compound & space group & functional & reflectance at a wavelength of 450 nm [%] & reflectance at a wavelength of 550 nm [%] & reflectance at a wavelength of 633 nm [%] & reflectance at a wavelength of 650 nm [%] \\
\hline
BiPt2Te3 & P-3m1 & r2SCAN+rVV10 & 59 & 58 & 57 & 57 \\
Sr2Al3Si4 & #64 & r2SCAN meta-GGA & 59 & 61 & 61 & 61 \\